Calculated properties

Al3CuHf2 (space group R-3m, no. 166) by r²SCAN → cell volume (hexagonal axes, 18 atoms) 294.5 Å³, volume per atom 16.36 Å³
ordered W0.75Mo0.25Te2 (space group P-6m2, no. 187) by rev-vdW-DF2 → cell volume (12 atoms) 305.2 Å³, volume per atom 25.43 Å³
CuTb2KS4 (space group Cmcm, no. 63) by r²SCAN → cell volume 733.1 Å³, number of formula units Z 4
AlBe2AgO4 (space group R-3m, no. 166) by HSE06 → cell volume (hexagonal axes, Z = 3) 211.9 Å³
Bi2LiNa5O8 (space group Cmmm, no. 65) by GGA-PBEsol (remark: doubtful: it relaxed to a cell whose proportions differ from the given one's by over 8%) → cell volume 412.4 Å³, number of formula units Z 2
SnNb4C2P (space group P-6m2, no. 187) by r²SCAN → cell volume 118.4 Å³, number of atoms in the cell 8, volume per atom 14.80 Å³
HgZnSe2 (space group Pna21) by LDA → cell volume 395.5 Å³, number of formula units Z 4, volume per atom 24.72 Å³
VCaC (space group C2/m, no. 12) by r²SCAN → cell volume (12 atoms) 197.8 Å³
Sn2Ga3AgCa3 (space group P-62m, no. 189) by r²SCAN → cell volume 211.0 Å³, number of formula units Z 1
Ti2Mo3 (space group R-3m) by MACE-MPA-0 (machine-learned potential) → cell volume (hexagonal axes) 238.8 Å³, number of atoms in the cell 15
LaInNa2IBr5 (space group P1, no. 1) by GGA-PBEsol → cell volume (10 atoms) 349.8 Å³, volume per atom 34.98 Å³
chalcopyrite GaAgTe2 by TPSSh → cell volume (Z = 4) 494.4 Å³